Within PET-OMAD-S (machine-learned potential), CuPt-ordered GaInSb2 (R3m) is found to have a volume of the conventional unit cell (hexagonal axes) of 378.9 Å³ and a number of atoms in the cell of 12. LaYIn4 (Pmma) was studied in r2SCAN, where its unit cell volume equals 325.3 Å³ and its number of formula units Z equals 2. rhombohedral TiCdBi$_{2}$O$_{6}$ (R3) was studied in HSE06, where its conventional cell volume (hexagonal axes) equals 419.1 Å³ and its number of formula units Z equals 3. hexagonal PtCo$_{3}$N (P6$_{3}$/mmc) was studied in r2SCAN, where its volume of the conventional unit cell (10 atoms) equals 109.6 Å³ and its volume per atom equals 10.96 Å³. Within r2SCAN, tetragonal scandium disilicide (I4/mmm) is found to have a cell volume of 100.6 Å³ and a number of formula units Z of 2. In5Au2SnSb (Imm2) was studied in OFR2, where its volume of the unit cell equals 464.8 Å³, its number of atoms in the cell equals 18 and its volume per atom equals 25.82 Å³. cubic HoLi$_{2}$Sb (Fm$\bar{3}$m) was studied in r2SCAN, where its unit cell volume (Z = 4) equals 306.4 Å³ and its volume per atom equals 19.15 Å³. Within PET-MAD-S 1.6 (machine-learned potential), WTiS4 (Imma) is found to have a cell volume V (24 atoms) of 445.3 Å³. NiAuSn4 (P4/mmm) was studied in PET-OMat-S (machine-learned potential), where its unit cell volume (Z = 1) equals 141.0 Å³. monoclinic CaGeCl$_{4}$ (C2/m) was studied in rev-vdW-DF2, where its unit cell volume (Z = 2) equals 318.1 Å³. monoclinic PtHfS$_{4}$ (P2/m) was studied in PET-MAD-S 1.6+D3(BJ) (machine-learned potential), where its cell volume V (Z = 1) equals 123.2 Å³. Within r2SCAN, monoclinic Cr$_{5}$NaS$_{8}$ (Cm) is found to have a cell volume V (28 atoms) of 516.0 Å³ and a volume per atom of 18.43 Å³.